Calculated properties

Ge₂Se₃ in R3̄m, #166 was studied in optB86b-vdW, where its volume of the conventional unit cell (hexagonal axes) equals 333.6 Å³ and its number of atoms in the cell equals 15.